Simulation summary

Mo3Pt2NiSi3 (P3m1)
functional: BEEF-vdW
formation energy from the elements: 0.1 eV atom⁻¹

silver manganese lead selenide Ag₂MnPbSe₄ (I4̄2m)
functional: r²SCAN-L
remark: doubtful: it includes the strain energy of another functional's geometry
formation energy from the elements: -0.3 eV atom⁻¹

RbK₂LiGe₂Si₂ (Pnma)
functional: r2SCAN meta-GGA
formation energy from the elements: -0.2 eV atom⁻¹